First-principles data

We ran DFT-LDA on Ag1 Mg2 Ni1 Sb2 (P4̄m2) (remark: doubtful: the cell and its end members may not have kept one structure) and found that its enthalpy of mixing ΔH_mix from the F4̄3m end members MgNiSb and MgAgSb is -3.428 meV/atom.